Calculated properties

TiCoPtCu [Pmmm]
functional: SevenNet-l3i5 (machine-learned potential)
unit-cell volume: 53.41 Å³
number of formula units Z: 1

Ba₂Cu₃ [R3̄m]
functional: r²SCAN
cell volume V (hexagonal axes): 430.7 Å³
number of formula units Z: 3

GaAlP₂ [P3m1]
functional: PET-MAD-S 1.6 (machine-learned potential)
cell volume V (4 atoms): 81.72 Å³
volume per atom: 20.43 Å³

YInN₂ [C2/m]
functional: PBEsol
unit cell volume: 324.0 Å³
number of formula units Z: 6
volume per atom: 13.50 Å³

BaMgSi₃ [I4̄m2]
functional: PBEsol
unit-cell volume (10 atoms): 216.0 Å³
volume per atom: 21.60 Å³

LuAuAl [Pnma]
functional: r²SCAN
cell volume: 236.6 Å³
number of atoms in the cell: 12

PbGeSiS₆ [P2]
functional: LDA
remark: doubtful: it relaxed to a cell whose proportions differ from the given one's by over 8%
conventional cell volume: 269.0 Å³
number of atoms in the cell: 9

CaPt5 [P6/mmm]
functional: r²SCAN
volume of the conventional unit cell (Z = 1): 108.8 Å³

C₆H₁₈B₃Cl₆N₃Si₃ [R3c]
functional: SevenNet-0+D3(BJ) (machine-learned potential)
unit cell volume (hexagonal axes, Z = 6): 2804 Å³

CsSrI₃ (cesium strontium iodide) [Cmcm]
functional: r²SCAN
unit-cell volume (20 atoms): 970.8 Å³

L12 Pd₃Fe
functional: WC
unit-cell volume (Z = 1): 56.64 Å³

BiTeCl (bismuth tellurochloride) [P6₃mc]
functional: vdW-DF-cx
volume of the conventional unit cell (Z = 2): 195.1 Å³
volume per atom: 32.52 Å³

Y₂Se₃ (yttrium(III) selenide) [C2/m]
functional: r²SCAN+rVV10
unit-cell volume: 569.4 Å³
number of atoms in the cell: 20

MoSi2 [Pnma]
functional: PBEsol
unit cell volume (Z = 4): 167.5 Å³

NbMoB₃ [Cmcm]
functional: r²SCAN
unit cell volume: 193.2 Å³
number of atoms in the cell: 20

argyrodite-type Li₆PSe₅Cl
functional: HSE06
volume of the conventional unit cell (Z = 4): 1242 Å³